Compound & Symmetry & Functional & Result \\
\hline
K2CeThTe4 & P2/m & r2SCAN+rVV10 & nearest-neighbour Th–Te distance 3.16 Å; nearest-neighbour Ce–Te distance 3.22 Å; nearest-neighbour K–Te distance 3.45 Å \\
Ce5Ta2O12 & C2/m & r2SCAN+U & nearest-neighbour Ta–O distance 1.96 Å; nearest-neighbour Ce–O distance 2.40 Å \\
Cs2PuI2Cl4 & I4/mmm & r2SCAN+rVV10 & nearest-neighbour Pu–Cl distance 2.59 Å; nearest-neighbour Pu–I distance 2.97 Å; nearest-neighbour Cs–Cl distance 3.85 Å \\
Sr7In3O2 & Cmmm & r2SCAN & nearest-neighbour Sr–O distance 2.51 Å; first-neighbor distance r(In–In) 3.33 Å; nearest-neighbour Sr–In distance 3.50 Å \\
MgHf2Ir2 & P4/mbm & r2SCAN & nearest-neighbour Hf–Ir distance 2.73 Å; nearest-neighbour Mg–Ir distance 2.99 Å \\
Na3HfV2S6 & C2/m & r2SCAN & nearest-neighbour V–S distance 2.46 Å; nearest-neighbour Hf–S distance 2.53 Å; nearest-neighbour Na–S distance 2.79 Å \\
VFeCoZn & F-43m & r2SCAN & nearest-neighbour Fe–Zn distance 2.49 Å; nearest-neighbour V–Co distance 2.49 Å; nearest-neighbour V–Fe distance 2.49 Å \\
VCoSb & F-43m & r2SCAN & nearest-neighbour Co–Sb distance 2.52 Å; nearest-neighbour V–Co distance 2.52 Å \\
Sc3Hf4Zr2 & P-1 & r2SCAN & nearest-neighbour Hf–Zr distance 2.87 Å; nearest-neighbour Sc–Hf distance 2.88 Å; first-neighbor distance r(Hf–Hf) 2.91 Å; first-neighbor distance r(Zr–Zr) 2.93 Å; first-neighbor distance r(Sc–Sc) 3.11 Å \\
ScFe4Ga4Al4 & I4/mmm & r2SCAN & nearest-neighbour Fe–Al distance 2.50 Å; nearest-neighbour Fe–Ga distance 2.58 Å; nearest-neighbour Sc–Ga distance 2.84 Å \\
BaSrMgSi2O7 & P21 & r2SCAN & nearest-neighbour Si–O distance 1.61 Å; nearest-neighbour Mg–O distance 1.95 Å; nearest-neighbour Sr–O distance 2.54 Å; nearest-neighbour Ba–O distance 2.68 Å \\
C13H10N4O4 & P-1 & r2SCAN+rVV10 & nearest-neighbour H–N distance 1.03 Å; nearest-neighbour C–H distance 1.08 Å; nearest-neighbour O–N distance 1.23 Å; nearest-neighbour C–N distance 1.29 Å \\